With r²SCAN+rVV10, we obtain for C₇H₁₃O₈N (No. 1) a ΔEf of -0.70 eV per atom.
Calculations on Rb2Y2PaTe6 (C2/m) with r²SCAN+rVV10 yield a ΔEf of -1.48 eV per atom.
With HSE06, we obtain for the Ta-Mo-Ni-Co compound TaMo₃Ni₂Co₂ (No. 42) a ΔEf of 0.23 eV per atom.
With r2SCAN, we obtain for the Ni-Ga-Al compound Ni₃GaAl₂ (No. 123) a ΔEf of -0.57 eV per atom.
Calculations on the Ta-Ni-Sn compound TaNi₁₄Sn (No. 123) with r2SCAN yield a ΔEf of -0.07 eV per atom.
Calculations on Na₂TeBr₆ (No. 148) with r²SCAN+rVV10 yield a ΔEf of -1.02 eV per atom.
Calculations on SbAsSe₄ (No. 4) with r²SCAN+rVV10 yield a ΔEf of -0.16 eV per atom.
With r2SCAN, we obtain for GaEuTeO₆ (No. 149) a ΔEf of -2.04 eV per atom.
Calculations on Fe7Ni5 (Cmmm) with r2SCAN yield a ΔEf of -0.04 eV per atom.
Calculations on Y₃ScTi₄O₁₄ (yttrium scandium titanium oxide) (No. 15) with r2SCAN yield a ΔEf of -3.61 eV per atom.
Calculations on La₃Rh₄Ge₂ (lanthanum rhodium germanide) (No. 12) with r2SCAN yield a ΔEf of -0.86 eV per atom.
Calculations on lanthanum lutetium oxide (LaLuO₃) (No. 148) with r2SCAN yield a ΔEf of -3.71 eV per atom.
With r²SCAN+rVV10, we obtain for Y₂SnS₄ (yttrium tin sulfide) (No. 227) a ΔEf of -1.79 eV per atom.
Calculations on Ta2NiRh3 (C2) with r2SCAN yield a ΔEf of -0.41 eV per atom.
Calculations on LiCrTe₂ (lithium chromium telluride) (No. 141) with r2SCAN yield a ΔEf of -0.63 eV per atom.
With vdW-DF-cx, we obtain for MnPbO₃ (manganese lead oxide) (No. 148) (remark: doubtful: it includes the strain energy of another functional's geometry) a ΔEf of -1.62 eV per atom.